First-principles data

orthorhombic Pt2Ir3Co2 (space group Cmmm) / DFT (r2SCAN) / ⟨q_Bader⟩(Co) 0.55 e / ⟨q_Bader⟩(Ir) -0.16 e / ⟨q_Bader⟩(Pt) -0.30 e
cubic Si64F (space group P-43m) / DFT (r2SCAN) / ⟨q_Bader⟩(Si) 0.01 e / ⟨q_Bader⟩(F) -0.85 e
cubic NiMgY4 (space group F-43m) / DFT (r2SCAN) / ⟨q_Bader⟩(Y) 0.97 e / ⟨q_Bader⟩(Ni) -2.54 e
HfAuAl (space group P-62m) / DFT (r2SCAN) / ⟨q_Bader⟩(Hf) 1.72 e / ⟨q_Bader⟩(Au) -3.25 e / ⟨q_Bader⟩(Al) 1.53 e
tetragonal AlLa2Sb4 (space group P-4m2) / r2SCAN+rVV10 / ⟨q_Bader⟩(La) 1.49 e / ⟨q_Bader⟩(Al) 1.52 e / ⟨q_Bader⟩(Sb) -1.13 e
tetragonal InPd2Pu2 (space group P4/mbm) / DFT (r2SCAN) / ⟨q_Bader⟩(Pu) 1.27 e / ⟨q_Bader⟩(Pd) -1.12 e / ⟨q_Bader⟩(In) -0.31 e
monoclinic PdCaO3 (space group P2_1/m) / DFT (r2SCAN) / ⟨q_Bader⟩(Ca) 1.59 e / ⟨q_Bader⟩(Pd) 1.45 e / ⟨q_Bader⟩(O) -1.01 e
orthorhombic Rh3BaGe6 (space group Cmcm) / DFT (r2SCAN) / ⟨q_Bader⟩(Ba) 1.25 e / ⟨q_Bader⟩(Rh) -0.63 e / ⟨q_Bader⟩(Ge) 0.10 e
tetragonal SnIn2Ni9 (space group P4/mmm) / DFT (r2SCAN) / ⟨q_Bader⟩(Ni) -0.18 e / ⟨q_Bader⟩(In) 0.54 e / ⟨q_Bader⟩(Sn) 0.57 e
tetragonal Mn2TbSi2 (space group I4/mmm) / DFT (r2SCAN) / ⟨q_Bader⟩(Tb) 1.55 e / ⟨q_Bader⟩(Mn) 0.28 e / ⟨q_Bader⟩(Si) -1.05 e
orthorhombic Mo2WTa2Si3 (space group Ibam) / DFT (r2SCAN) / ⟨q_Bader⟩(Ta) 0.95 e / ⟨q_Bader⟩(W) 0.05 e / ⟨q_Bader⟩(Mo) 0.30 e / ⟨q_Bader⟩(Si) -0.85 e
cubic PdSbAs (space group P2_13) / DFT (r2SCAN) / ⟨q_Bader⟩(Pd) -0.34 e / ⟨q_Bader⟩(Sb) 0.50 e / ⟨q_Bader⟩(As) -0.16 e
La4Bi2PTe (space group P2/m) / r2SCAN+rVV10 / ⟨q_Bader⟩(La) 1.58 e / ⟨q_Bader⟩(Bi) -1.56 e / ⟨q_Bader⟩(P) -1.82 e / ⟨q_Bader⟩(Te) -1.37 e
monoclinic Pt6La2Si (space group C2/m) / DFT (r2SCAN) / ⟨q_Bader⟩(La) 1.66 e / ⟨q_Bader⟩(Pt) -0.76 e / ⟨q_Bader⟩(Si) 1.25 e
phase Pi Al3Si2O10H3 / DFT (r2SCAN) / ⟨q_Bader⟩(Al) 2.60 e / ⟨q_Bader⟩(H) 0.64 e / ⟨q_Bader⟩(Si) 3.33 e / ⟨q_Bader⟩(O) -1.64 e
Li6VAt8 (space group Fm-3m) / r2SCAN+rVV10 / ⟨q_Bader⟩(Li) 0.90 e / ⟨q_Bader⟩(V) 1.12 e / ⟨q_Bader⟩(At) -0.82 e